First-principles data

[GGA-PBE] yttrium aluminum nitride Y₄AlN₅ (space group C2/m): unit cell volume (20 atoms) = 272.7 Å³
[GGA-PBE] Y2Mo3Al (space group P63/mmc): unit cell volume = 237.5 Å³, number of atoms in the cell = 12
[HSE] ordered Cd₀.₄Zn₀.₆Se₀.₄Te₀.₆ (space group R3m): unit cell volume (hexagonal axes, 30 atoms) = 869.8 Å³
[r²SCAN] Cu2GeTeSe2 (space group Imm2): unit cell volume (12 atoms) = 278.3 Å³, volume per atom = 23.19 Å³
[r²SCAN] potassium lithium molybdenum oxide KLiMoO₄ (space group Cc): unit cell volume (28 atoms) = 464.0 Å³
[GGA-PBEsol] Na₂CdGeO₄ (space group I4̄): unit cell volume = 233.8 Å³, number of formula units Z = 2
[GFN1-xTB (tight binding)] ordered Si₀.₅Ge₀.₅ (space group P3m1): unit cell volume = 185.2 Å³, number of atoms in the cell = 8
[r²SCAN] thulium scandium oxide TmSc₃O₆ (space group R3): unit cell volume (hexagonal axes) = 1489 Å³, number of formula units Z = 12
[r2SCAN+rVV10] francium bismuth telluride FrBiTe₂ (space group R3̄m): unit cell volume (hexagonal axes) = 495.0 Å³, number of formula units Z = 3, volume per atom = 41.25 Å³
[DFT-LDA] tetradymite-type Sb2SeTe2 (space group R-3m): unit cell volume (hexagonal axes) = 442.4 Å³, number of formula units Z = 3, volume per atom = 29.49 Å³
[GGA-PBEsol] BaRuN3 (space group Cmcm): unit cell volume (Z = 4) = 313.3 Å³
[r2SCAN+rVV10] SnSiSe₃ (space group P2₁/c): unit cell volume = 551.1 Å³, number of atoms in the cell = 20, volume per atom = 27.55 Å³
[r²SCAN] zirconium niobium sulfide ZrNbS₄ (space group P2/m): unit cell volume = 131.7 Å³, number of atoms in the cell = 6, volume per atom = 21.95 Å³
[r²SCAN] rhombohedral K2Sn2O3 (space group R-3m): unit cell volume (hexagonal axes) = 447.5 Å³, number of atoms in the cell = 21
[GGA-PBEsol] potassium thallium chloride KTlCl₂ (space group Fm3̄m): unit cell volume (Z = 4) = 422.7 Å³
[r²SCAN] tungsten copper silicide WCuSi₂ (space group C2/m): unit cell volume (160 atoms) = 2069 Å³